r2SCAN with HSE06 band edges predicts that substitutional Sb on the Al site in monoclinic Al7BN8 (space group Cm, no. 8) (Wyckoff position 4b at (0.34, 0.24, 0.17)) has a zero-phonon line (ZPL) for hole capture at q = +1 of 2.77 eV, a Franck–Condon relaxation energy on hole trapping by the +1 charge state of 1.20 eV, an average phonon energy for hole capture in charge state +1 of 67 meV, a S (Huang–Rhys, lower bound) for h⁺ capture at q = +1 of 17.8, a classical nonradiative hole-trapping barrier (defect charge +1 before capture) of 0.52 eV and a photoluminescence peak energy for radiative recombination of a valence-band hole with the defect in charge state +1 of 1.57 eV. r2SCAN gives tetragonal LaPdIn5 (space group P4/mmm, no. 123) a hyperbolic bandwidth of 0.00 eV and a ⟨ε2^inter⟩ (800–2500 nm) of 34. PBEsol gives triclinic CuMnGaS3 (space group P1, no. 1) (parallel spin configuration) a cell parameter a of 3.768 angstrom, a b-axis length of 5.360 angstrom, a unit-cell parameter c of 6.529 angstrom, a density ρ of 4.135 g/cm³ and an average nearest-neighbour interatomic distance of 2.276 angstrom. r2SCAN+D3(BJ)-ATM gives orthorhombic CdMgS2 (space group Pmn2_1, no. 31) (under uniaxial strain of +2.4% in the [001] direction) an εs of 7. r2SCAN gives monoclinic Li3ScU2S6 (space group C2/m, no. 12) a magnetic moment of 0.5 μB/atom. r2SCAN predicts that cubic YMg2In (space group F-43m, no. 216) has a lightness (L*) of 82, an a* coordinate in CIELAB color space of -2, a b* (CIELAB color) of -3 and a colour coordinate C* (CIELAB) of 4. r2SCAN predicts that a neutral Mn vacancy in hexagonal Sc3MnAl3Si2 (space group P-62m, no. 189) (Mn-rich conditions) has an unrelaxed defect formation energy of 1.33 eV and a change in net magnetic moment of 2.7 μB. r2SCAN predicts that orthorhombic KH5 (space group Imm2, no. 44) has a convex hull distance ΔE_hull of 47 meV per atom, a cohesive energy of the solid of 2.14 eV/atom and a density ρ of 1.04 g/cm³. r2SCAN predicts that Fe6SnSi (space group P4/mmm) (remark: doubtful: it relaxed to a cell whose proportions differ from the given one's by over 8%) has a DOS within ~0.4 eV of EF of 0.591 states/eV per atom, a spin polarisation near the Fermi level of -41.71 % and a largest local magnetic moment (spin contribution) of 2.740 μB. r2SCAN+rVV10 gives triclinic Na5In2Ga3O10 (space group P-1, no. 2) a calculated bandgap of 3.3 eV. r2SCAN gives hexagonal ScMo2 (space group P6_3/mmc, no. 194) a 11 component of the elastic stiffness tensor in Voigt notation of 242 GPa, a 12 component of the elastic stiffness tensor in Voigt notation of 133 GPa, a 13 component of the elastic stiffness tensor in Voigt notation of 126 GPa, a 33 component of the elastic stiffness tensor in Voigt notation of 235 GPa and a 44 component of the elastic stiffness tensor in Voigt notation of 36.6 GPa. r2SCAN predicts that ZrTa6C3S6 (space group C2/m) has a calculated E_gap with SO coupling of 0.00 eV.